Computed values

Calculations on Pb2Cu(BO3)2 (P21/c) with r2SCAN and HSE06 yield a highest polar longitudinal frequency of 1354 cm-1.

Calculations on the (010) surface plane of orthorhombic CaFeO3 (terminated by CaO over O) with r²SCAN yield a work function of 3.2 eV.

Calculations on Y2Pt3 (No. 12) with r²SCAN yield a permittivity at 633 nm (ε1) of 1.6 and a permittivity at 633 nm (ε2) of 18.

Calculations on LaMn5Ge3 (Cmcm) with r²SCAN yield a field gradient Vzz (La) of 6.27 ×10²¹ V/m², a field gradient's asymmetry (La) of 0.38, a quadrupole coupling size (La) of 31.2 MHz and a highest NQR line (La) of 6.59 MHz.

With r2SCAN+U, we obtain for CuNiF5 (No. 71) a formation energy of -1.8 eV per atom.

Calculations on Hf2AlN (No. 166) with r²SCAN yield a field gradient Vzz (Hf) of 7.13 ×10²¹ V/m², a field gradient's asymmetry (Hf) of 0.00, a quadrupole coupling size (Hf) of 581 MHz, a highest NQR line (Hf) of 125 MHz, a field gradient Vzz (Al) of -5.05 ×10²¹ V/m² and a field gradient's asymmetry (Al) of 0.00.

Calculations on TaOBr2Cl (C2/m) with HSE06 yield a calculated least direct gap of 3.48 eV, a calculated band gap with spin-orbit coupling of 3.34 eV and a calculated least direct gap with spin-orbit coupling of 3.34 eV.

Calculations on Nb6NiAl2 (No. 189) with r²SCAN yield a volume of 17 Å³ per atom.

Calculations on Na3Ba3As2P (P-62m) with r2SCAN+rVV10 yield a nearest neighbours (Na–P) of 3.05 Å, a nearest neighbours (Na–As) of 3.12 Å and a nearest neighbours (Ba–P) of 3.28 Å.

Calculations on the (211) surface of WAl12 (Im-3) (ending in half a plane of Al over Al) with r²SCAN yield a tensile surface stress averaged over directions of 0.6 N/m.

Calculations on LaVN3 (P1) with r²SCAN yield an elastic constant (C45) of -8.0 GPa, an elastic constant (C46) of 2.0 GPa and an elastic constant (C56) of 15.4 GPa.

Calculations on V2MoS6 (No. 2) (same cell size and shape as V2MoSe6) with r2SCAN+rVV10 yield a density of states within about 0.4 eV of the Fermi level of 0.398 states/eV per atom, a spin polarisation near the Fermi level of 49.54 % and a largest spin moment on one atom of 1.229 μB.

With vdW-DF2, we obtain for the (010) surface plane of Hf2TiN (No. 71) (4.1 Å thick layer) (remark: doubtful: it includes the strain energy of another functional's geometry) a surface energy of 1.6 J/m².

With r2SCAN+U+rVV10, we obtain for MnScInBr6 (No. 149) an electrons per atom (filled shells, Br 4p) of 5.5 and a band centre from the valence band top (filled shells, Br 4p) of -2.78 eV.

With r2SCAN + SOC, we obtain for n-type carriers in CaPdSeO6 (No. 149) a Seebeck coefficient at 600 K (doping 1e+18 per cm³) of -802 μV/K, a Seebeck coefficient at 600 K (doping 1e+19 per cm³) of -603 μV/K, a Seebeck coefficient at 600 K (doping 1e+20 per cm³) of -405 μV/K and a Seebeck coefficient at 600 K (doping 1e+21 per cm³) of -210 μV/K.

Calculations on AgInHfS4 (No. 74) with r²SCAN yield a mean electron effective mass of 0.41 electron masses.

With r²SCAN, we obtain for Ag2P2O7 (C2/m) a lattice constant a of 7.212 Å, a lattice constant b of 8.964 Å, a lattice constant c of 4.547 Å, a density of 4.640 g/cm³, a mean distance to the nearest neighbour of 1.639 Å and a β of the conventional cell of 108.4 °.

With r²SCAN, we obtain for Co4Pt (No. 87) a states at Fermi level with spin-orbit coupling of 0.93 per eV per atom and a cohesive energy with spin-orbit coupling of 4.77 eV/atom.

With r2SCAN+U, we obtain for TlCaVF6 (No. 74) a magnetisation of 0.17 T.

Calculations on Ni4ZnIn (No. 12) with r²SCAN yield an electrons per atom (filled shells, Ni 3d) of 9.0, a band centre from the Fermi level (filled shells, Ni 3d) of -1.58 eV, an electrons per atom (filled shells, Zn 3d) of 9.9, a band centre from the Fermi level (filled shells, Zn 3d) of -7.46 eV, an electrons per atom (filled shells, In 5s) of 1.3 and a band centre from the Fermi level (filled shells, In 5s) of -6.90 eV.

With r2SCAN+rVV10, we obtain for Rb2MgNp2S6 (No. 12) an energy above hull of 16 meV/atom, a cohesive energy of 4.63 eV/atom and a density of 4.56 g/cm³.

Calculations on La5YAg6 (No. 65) with r²SCAN yield a bulk modulus of 57 GPa.

Calculations on Hf4C2BiP (No. 187) with r²SCAN yield a colour CIELAB (L*) of 80, a colour CIELAB (a*) of -4, a colour CIELAB (b*) of 10 and a colour CIELAB (C*) of 10.

With MACE-MPA-0 (machine-learned potential), we obtain for Mo substituting for Zr in ZrPd5As (P4/mmm) (1 in 4) a substitution energy of 3.5 eV.